First-principles data

[r²SCAN] YAg3Sc2S6 [C2/m]: Pugh ratio (K/G) = 2.26, P-wave velocity VP = 4.00 km s⁻¹, transverse speed of sound = 2.11 km s⁻¹, average speed of sound = 2.36 km s⁻¹, characteristic Debye temperature Θ = 252 K, κ_min = 0.59 W/m-K
[r2SCAN+U] CoPtSnO6 [P42nm]: Pugh ratio (K/G) = 2.50, P-wave velocity VP = 6.54 km s⁻¹, transverse speed of sound = 3.34 km s⁻¹, average speed of sound = 3.74 km s⁻¹, characteristic Debye temperature Θ = 500 K, κ_min = 1.5 W/m-K
[r²SCAN] Ba7Ge6 [Pnma] (remark: metallic, and in good metals electrons carry most of the heat): Pugh ratio (K/G) = 1.56, P-wave velocity VP = 3.18 km s⁻¹, transverse speed of sound = 1.87 km s⁻¹, average speed of sound = 2.07 km s⁻¹, characteristic Debye temperature Θ = 188 K, κ_min = 0.36 W/m-K
[r2SCAN+rVV10] C10H16Cl2N4 [C2/c]: Pugh ratio (K/G) = 2.49, P-wave velocity VP = 3.98 km s⁻¹, transverse speed of sound = 2.04 km s⁻¹, average speed of sound = 2.28 km s⁻¹, characteristic Debye temperature Θ = 321 K, κ_min = 1.0 W/m-K